First-principles data

compound	space group	theory	result
Ru2 Ta2 Zr1	Cmcm	DFT (r2SCAN)	number of electrons in occupied 4d states per Zr atom 3.0; centroid of the occupied Zr 4d PDOS (EF = 0) -3.05 eV; number of electrons in occupied 5d states per Ta atom 3.9; centroid of the occupied Ta 5d PDOS (EF = 0) -2.95 eV; number of electrons in occupied 4d states per Ru atom 7.3; centroid of the occupied Ru 4d PDOS (EF = 0) -3.40 eV
Cr3 O8 Zn2	P-1	r²SCAN+U	number of electrons in occupied 3d states per Zn atom 9.9; barycentre of the filled part of the Zn 3d band referenced to the valence band edge Ev -5.22 eV; number of electrons in occupied 3d states per Cr atom 3.9; barycentre of the filled part of the Cr 3d band referenced to the valence band edge Ev -3.23 eV; number of electrons in occupied 2p states per O atom 5.0; barycentre of the filled part of the O 2p band referenced to the valence band edge Ev -3.58 eV
Al2 Eu1 Te4	P4/nbm	r²SCAN+rVV10	number of electrons in occupied 5p states per Te atom 4.4; barycentre of the filled part of the Te 5p band referenced to the valence band edge Ev -3.32 eV
Fr1 Gd1 Mo2 O8	P2/c	r²SCAN+U	number of electrons in occupied 5d states per Gd atom 1.1; barycentre of the filled part of the Gd 5d band referenced to the valence band edge Ev -2.85 eV; number of electrons in occupied 4f states per Gd atom 7.1; barycentre of the filled part of the Gd 4f band referenced to the valence band edge Ev -2.12 eV; number of electrons in occupied 4d states per Mo atom 3.4; barycentre of the filled part of the Mo 4d band referenced to the valence band edge Ev -3.64 eV
Ba7 Cl2 F12	P-6	DFT (r2SCAN)	number of electrons in occupied 5p states per Ba atom 5.9; barycentre of the filled part of the Ba 5p band referenced to the valence band edge Ev -8.99 eV; number of electrons in occupied 3p states per Cl atom 5.8; barycentre of the filled part of the Cl 3p band referenced to the valence band edge Ev -0.35 eV; number of electrons in occupied 2p states per F atom 5.8; barycentre of the filled part of the F 2p band referenced to the valence band edge Ev -1.43 eV
In1 Sc2 Sn3	I4_1/amd	DFT (r2SCAN)	number of electrons in occupied 5s states per Sn atom 1.4; centroid of the occupied Sn 5s PDOS (EF = 0) -7.25 eV; number of electrons in occupied 5p states per Sn atom 2.8; centroid of the occupied Sn 5p PDOS (EF = 0) -2.84 eV
Nb3GeC2	P63/mmc	DFT (r2SCAN)	number of electrons in occupied 2p states per C atom 3.2; centroid of the occupied C 2p PDOS (EF = 0) -4.73 eV
Ga1 In6	C2/m	DFT (r2SCAN)	number of electrons in occupied 4p states per Ga atom 1.9; centroid of the occupied Ga 4p PDOS (EF = 0) -3.30 eV